When AgMgCrF6 (space group P-31c) is calculated with r²SCAN+U (remark: without LO-TO splitting), the highest phonon wavenumber at q = 0 (without LO–TO splitting) is 611 1/cm.
When LaRuZn4 (space group F-43m) is calculated with rVV10 (remark: without LO-TO splitting), the highest phonon wavenumber at q = 0 (without LO–TO splitting) is 250 1/cm.